Computed values

| compound | symmetry | method | min. optical phonon freq. at Γ (imag. as negative) [cm-1] |
|---|---|---|---|
| CdRh5 | P4/mmm, no. 123 | DFT (PBEsol) | 84.46 |